Compound & Space group & System & Functional & Heat of solution of Ag [eV] & Heat of solution of Ag at saturation [eV] & Change of volume by one atom of Ag [Å³] \\
\hline
cubic ScZr6N8 & Fm-3m & Ag in dilute solid solution & r2SCAN & 2.40 & 2.40 & 7.4 \\